At the r2SCAN level, PbRb (I41/acd) shows a ⟨V_Bader⟩(Rb) of 34.7 Å3 and a ⟨V_Bader⟩(Pb) of 53.6 Å3.
According to r2SCAN, CuNiSrSi (P-3m1) has a ⟨V_Bader⟩(Sr) of 20.2 Å3, a ⟨V_Bader⟩(Ni) of 17.4 Å3, a ⟨V_Bader⟩(Cu) of 16.9 Å3 and a ⟨V_Bader⟩(Si) of 21.0 Å3.